First-principles data

[DFT-r2SCAN] tetragonal Ir4Ti (I4/m): density of states within about 0.4 eV of the Fermi level = 0.650 states/eV per atom, highest zone-centre vibration of the computed cell = 261.9 cm⁻¹